Calculations on SrTiO3 in R3m, no. 160 with PET-OMAD-S (machine-learned potential) yield a unit cell volume (hexagonal axes) of 177.0 Å³ and a number of atoms in the cell of 15.
Calculations on merenskyite (PdTe2) with PBE yield a unit cell volume of 75.31 Å³ and a number of atoms in the cell of 3.
With r2SCAN, we obtain for BaCaPb in Pnma a unit cell volume of 467.3 Å³ and a number of atoms in the cell of 12.
Calculations on K2TeO3 in P2_1/c, no. 14 with r2SCAN+rVV10 yield a unit cell volume (24 atoms) of 450.5 Å³.
With HSE06+D3, we obtain for BaAg2GeS4 in I-42m a unit cell volume of 360.6 Å³ and a number of atoms in the cell of 16.
Calculations on Li2CdSiSe3Te in Cm, no. 8 with optB88-vdW yield a unit cell volume of 413.1 Å³, a number of atoms in the cell of 16 and a volume per atom of 25.82 Å³.
Calculations on SiO2 in P1, no. 1 with HISS yield a unit cell volume (Z = 4) of 204.0 Å³.
Calculations on WZnAl2 in I-4m2, no. 119 with r2SCAN yield a unit cell volume (8 atoms) of 116.0 Å³.
With r2SCAN+rVV10, we obtain for C14H12ClNO3S in P-1, no. 2 a unit cell volume (64 atoms) of 652.8 Å³.
Calculations on Pt5CdP in P4/mmm, no. 123 with r2SCAN yield a unit cell volume of 109.9 Å³, a number of formula units Z of 1 and a volume per atom of 15.70 Å³.
With HSE06, we obtain for RbBaCuC4 in R3m a unit cell volume (hexagonal axes) of 629.6 Å³ and a number of atoms in the cell of 21.
Calculations on CdSnAsP in I212121 with PBE+D3 yield a unit cell volume of 430.3 Å³ and a number of formula units Z of 4.